DFT results

Task: estimate the r2SCAN+D4 result for C22H14N2O2S in #15 (biaxially strained by +1.6% in the (100) plane, cell otherwise fixed) (remark: doubtful).
Answer: hole mass (harmonic mean over directions) 7.265 m_e

Task: estimate the DFT-HSE06 result for Ti2TaSn in #131.
Answer: theoretical band gap 0.00 eV